DFT results

compound  space group  functional  plasma energy ħω_p [eV]  Fermi-surface rms average of v_F [×10⁵ m/s]  product of electrical resistivity ρ and carrier mean free path λ [×10⁻¹⁶ Ω m²]  spin polarization of the current [%]
Co6Sc12Ge  Im-3, No. 204  r2SCAN  1.30  1.75  54.5  16